## Tl3TaS4 in I-43m, cubic, diffusion of interstitial thallium, ion charge: 1, path: the easiest
r2SCAN+rVV10 on a learned potential's paths results
E_mig: 0.05 eV

## CuAu-ordered InGaP2 in P-4m2, In migration by the interstitial mechanism, charge: 3, path: the easiest
HSE06 on a learned potential's paths results
E_mig: 0.75 eV

## ZrO2, Ru migration by the interstitial mechanism, monoclinic, charge +1, unpaired electrons: 1
HSE06 results
remark: this method missed its lab check
barrier height for (1 0 0) in-plane migration: 3.03 eV

## CdTe, diffusion of interstitial chlorine, q=-1
r²SCAN results
migration barrier for 3D percolation: 0.83 eV

## ZnO, diffusion of interstitial iron, q=+2, unpaired electrons: 4
HSE06 results
migration energy for two-dimensional diffusion in the (0 0 1) plane: 0.49 eV

## ZnTe, diffusion of interstitial manganese, q=+1, unpaired electrons: 4
RPA+ on r2SCAN's orbitals results
remark: this method missed its lab check
migration energy E_m for 3D transport: 0.44 eV

## rhombohedral Bi2Te3, diffusion of interstitial tellurium, path: the easiest
r2SCAN+rVV10 on a learned potential's paths results
E_mig: 0.78 eV

## SrTiO3 in I4/mcm, S migration by the interstitial mechanism, tetragonal, charge 0
r²SCAN results
migration barrier for 3D percolation: 0.80 eV

## Nb5Ge3 in I4/mcm, tetragonal, migration of the niobium vacancy, path: the easiest
r2SCAN on a learned potential's paths results
E_mig: 1.14 eV

## fluorite-type CaF2, diffusion of interstitial aluminum, q=+3
r²SCAN results
remark: 2 of the search's elastic bands or relaxations gave no result, which could hide a lower path
migration barrier for 3D percolation: 1.90 eV

## ordered zinc blende InGaAs2, diffusion of interstitial carbon, q=+2
CCSD(T) embedded in RPA+ results
remark: The program warned of gap_may_close; The region's orbitals weren't clearly set apart from the rest in both structures, so the two regions may not be alike
barrier height for (0 0 1) in-plane migration: 0.95 eV

## stannite Cu2HgGeS4 in I-42m, tetragonal, diffusion of interstitial copper, ion charge: 1, path: the easiest
HSE06 on a learned potential's paths results
E_mig: 0.29 eV

## CsBF4 in Pnma, orthorhombic, migration of the cesium vacancy, ion charge: 1, path: the easiest
r2SCAN on a learned potential's paths results
E_mig: 0.50 eV

## SiO2, As migration by the interstitial mechanism, α-quartz, charge +1
HSE06 results
remark: This record's closed shell isn't the defect's lowest state; In HSE06 the form with 2 unpaired electrons is 0.06 eV lower, and its own barrier is 0.20 eV; The lowest form's or the saddle's largest moves, in the smaller cell and then in HSE06, add up to over 0.8 Å, so HSE06's value is less sure; r2SCAN's value in the smaller cell, where this and the later corrections are taken, differs from the larger cell's by 0.29 eV; In earlier runs, with structures that HSE06 relaxed itself, its barrier was 0.55 eV, so r2SCAN's may not suit this or the later methods; this method missed its lab check
[0 0 1] migration barrier: 0.45 eV

## GaN, migration of the nitrogen vacancy, q=+3
CCSD(T) embedded in RPA+ results
remark: not checked against measurements
E_m (second-shortest jump, 3.18 Å): 2.56 eV

## Al2O3, Be migration by the interstitial mechanism, corundum, charge +2
RPA+ on r2SCAN's orbitals results
remark: this method missed its lab check
migration energy E_m for 3D transport: 1.86 eV

## ZnSe, diffusion of interstitial phosphorus, q=-1
RPA+ on HSE06's orbitals results
remark: this method missed its lab check
migration energy E_m for 3D transport: 0.76 eV

## rhombohedral LaAlO3, migration of the lanthanum vacancy, q=-3
r²SCAN results
remark: In 80 sites r2SCAN's value is 5.07 eV, so it may not be converged with the cell's size; not checked against measurements
migration energy for a nearest-neighbour jump of 3.79 Å: 4.74 eV

## bulk 2H-WS2, diffusion of interstitial nitrogen, q=0, unpaired electrons: 1
r²SCAN results
migration energy for two-dimensional diffusion in the (0 0 1) plane: 2.63 eV
upper bound on the 3D migration barrier: 2.77 eV

## cotunnite (PbCl2) in Pnma, orthorhombic, migration of the chlorine vacancy, ion charge: -1, path: the easiest
r2SCAN+rVV10 on a learned potential's paths results
E_mig: 0.25 eV

## GaAs, gallium-vacancy-assisted migration of gallium-site tin, q=-2
HSE06 results
remark: this method missed its lab check
migration energy E_m for 3D transport: 2.19 eV

## Si in Fd-3m, Cu migration by the interstitial mechanism, diamond-cubic, charge +1
HSE06 results
migration barrier for 3D percolation: 0.15 eV

## garnet Y3Al5O12, oxygen-vacancy-assisted migration of oxygen-site nitrogen, q=+1
HSE06 results
migration barrier for 3D percolation: 1.33 eV
highest saddle-point energy for solute jumps: 0.99 eV

## BeO in P63mc, Sb migration by the interstitial mechanism, wurtzite, charge -1
HSE06 results
migration energy for two-dimensional diffusion in the (0 0 1) plane: 1.21 eV

## tetragonal SnO, diffusion of interstitial hydrogen, q=+1
HSE06 results
remark: this method missed its lab check
barrier height for (0 0 1) in-plane migration: 0.43 eV

## zinc blende ZnS, diffusion of interstitial hafnium, q=+2
RPA+ on r2SCAN's orbitals results
remark: this method missed its lab check
migration energy E_m for 3D transport: 0.68 eV

## zinc blende BAs, diffusion of interstitial palladium, q=0
RPA+ on r2SCAN's orbitals results
remark: this method missed its lab check
migration energy E_m for 3D transport: 1.04 eV

## bixbyite In2O3, diffusion of interstitial ruthenium, q=+2
RPA+ on HSE06's orbitals results
remark: At the highest saddle the closed shell isn't the lowest electronic state; If the spin changes on the way, to 2 unpaired electrons, the barrier in r2SCAN could be as low as 2.16 eV; this method missed its lab check
migration energy E_m for 3D transport: 2.98 eV

## Y2O3, Si migration by the interstitial mechanism, bixbyite, charge 0
CCSD(T) embedded in RPA+ results
remark: this method missed its lab check
migration energy E_m for 3D transport: 1.54 eV

## ordered crystalline InGaZnO4, diffusion of interstitial nitrogen, q=-1
r²SCAN results
[0 1 0] migration barrier: 1.14 eV
upper limit on E_mig for (0 0 1) in-plane diffusion: 1.48 eV
upper bound on the 3D migration barrier: 2.47 eV

## GaP, diffusion of interstitial arsenic, q=+1
HSE06 results
migration energy E_m for 3D transport: 0.89 eV

## TiO2, Ni migration by the interstitial mechanism, rutile, charge +2, unpaired electrons: 2
HSE06 results
remark: By the program's test, r2SCAN's top is a crossing of two electronic states, and not a smooth saddle; this method missed its lab check
[0 0 1] migration barrier: 0.90 eV